At the DFT (r2SCAN) level, Sr4Ag3In in Pmm2 shows an imaginary part of the dielectric constant due to interband transitions at 3 eV of 4.6 and an imaginary part of the dielectric constant due to interband transitions at 5 eV of 3.1.
According to DFT (r2SCAN), La3Ni4Zn2 in C2/m has an imaginary part of the dielectric constant due to interband transitions at 0.5 eV of 78, an imaginary part of the dielectric constant due to interband transitions at 0.75 eV of 61, an imaginary part of the dielectric constant due to interband transitions at 1 eV of 37, an imaginary part of the dielectric constant due to interband transitions at 1.25 eV of 30, an imaginary part of the dielectric constant due to interband transitions at 1.5 eV of 24 and an imaginary part of the dielectric constant due to interband transitions at 2 eV of 20.
According to DFT (r2SCAN), LaScNi4 in F-43m has an imaginary part of the dielectric constant due to interband transitions at 0.5 eV of 87, an imaginary part of the dielectric constant due to interband transitions at 0.75 eV of 72, an imaginary part of the dielectric constant due to interband transitions at 1 eV of 59, an imaginary part of the dielectric constant due to interband transitions at 1.25 eV of 40, an imaginary part of the dielectric constant due to interband transitions at 1.5 eV of 29 and an imaginary part of the dielectric constant due to interband transitions at 2 eV of 31.
According to DFT (r2SCAN), VRhIr6 in P4/mmm has an imaginary part of the dielectric constant due to interband transitions at 3 eV of 23 and an imaginary part of the dielectric constant due to interband transitions at 5 eV of 7.5.
At the DFT (r2SCAN) level, Au2PdIn in F-43m shows an imaginary part of the dielectric constant due to interband transitions at 3 eV of 9.0 and an imaginary part of the dielectric constant due to interband transitions at 5 eV of 6.2.
At the r2SCAN+rVV10 level, AuGeTe4 in C2/m shows an imaginary part of the dielectric constant due to interband transitions at 0.5 eV of 117, an imaginary part of the dielectric constant due to interband transitions at 0.75 eV of 78, an imaginary part of the dielectric constant due to interband transitions at 1 eV of 64, an imaginary part of the dielectric constant due to interband transitions at 1.25 eV of 49, an imaginary part of the dielectric constant due to interband transitions at 1.5 eV of 33 and an imaginary part of the dielectric constant due to interband transitions at 2 eV of 14.
At the DFT (r2SCAN) level, TaNb2Pt3 in Pmma shows an imaginary part of the dielectric constant due to interband transitions at 0.5 eV of 59, an imaginary part of the dielectric constant due to interband transitions at 0.75 eV of 55, an imaginary part of the dielectric constant due to interband transitions at 1 eV of 55, an imaginary part of the dielectric constant due to interband transitions at 1.25 eV of 45, an imaginary part of the dielectric constant due to interband transitions at 1.5 eV of 39 and an imaginary part of the dielectric constant due to interband transitions at 2 eV of 32.
According to DFT (r2SCAN), CmNi2Pt3 in P6/mmm has an imaginary part of the dielectric constant due to interband transitions at 0.5 eV of 67, an imaginary part of the dielectric constant due to interband transitions at 0.75 eV of 62, an imaginary part of the dielectric constant due to interband transitions at 1 eV of 52, an imaginary part of the dielectric constant due to interband transitions at 1.25 eV of 41, an imaginary part of the dielectric constant due to interband transitions at 1.5 eV of 33 and an imaginary part of the dielectric constant due to interband transitions at 2 eV of 20.
At the DFT (r2SCAN) level, HoCo2Ge2 in I4/mmm shows an imaginary part of the dielectric constant due to interband transitions at 0.5 eV of 57, an imaginary part of the dielectric constant due to interband transitions at 0.75 eV of 30, an imaginary part of the dielectric constant due to interband transitions at 1 eV of 23, an imaginary part of the dielectric constant due to interband transitions at 1.25 eV of 18, an imaginary part of the dielectric constant due to interband transitions at 1.5 eV of 14 and an imaginary part of the dielectric constant due to interband transitions at 2 eV of 13.
At the DFT (r2SCAN) level, SrCaZnSn in F-43m shows an imaginary part of the dielectric constant due to interband transitions at 3 eV of 8.5 and an imaginary part of the dielectric constant due to interband transitions at 5 eV of 5.1.
At the DFT (r2SCAN) level, Ti5Ru4Au in P4/mmm shows an imaginary part of the dielectric constant due to interband transitions at 3 eV of 26 and an imaginary part of the dielectric constant due to interband transitions at 5 eV of 13.
At the DFT (r2SCAN) level, AuCu3-type LuPd3 shows an imaginary part of the dielectric constant due to interband transitions at 3 eV of 28 and an imaginary part of the dielectric constant due to interband transitions at 5 eV of 8.6.
According to DFT (r2SCAN), TiNiZn in P-62m has an imaginary part of the dielectric constant due to interband transitions at 0.5 eV of 99, an imaginary part of the dielectric constant due to interband transitions at 0.75 eV of 42, an imaginary part of the dielectric constant due to interband transitions at 1 eV of 26, an imaginary part of the dielectric constant due to interband transitions at 1.25 eV of 26, an imaginary part of the dielectric constant due to interband transitions at 1.5 eV of 27 and an imaginary part of the dielectric constant due to interband transitions at 2 eV of 28.
At the DFT (r2SCAN) level, Cu4Al in I4/m shows an imaginary part of the dielectric constant due to interband transitions at 3 eV of 12 and an imaginary part of the dielectric constant due to interband transitions at 5 eV of 5.8.
According to r2SCAN+rVV10, LaY6Se8 in Fm-3m has an imaginary part of the dielectric constant due to interband transitions at 3 eV of 2.3 and an imaginary part of the dielectric constant due to interband transitions at 5 eV of 7.7.
According to DFT (r2SCAN), TaV2Rh in Ama2 has an imaginary part of the dielectric constant due to interband transitions at 0.5 eV of 99, an imaginary part of the dielectric constant due to interband transitions at 0.75 eV of 84, an imaginary part of the dielectric constant due to interband transitions at 1 eV of 52, an imaginary part of the dielectric constant due to interband transitions at 1.25 eV of 53, an imaginary part of the dielectric constant due to interband transitions at 1.5 eV of 56 and an imaginary part of the dielectric constant due to interband transitions at 2 eV of 43.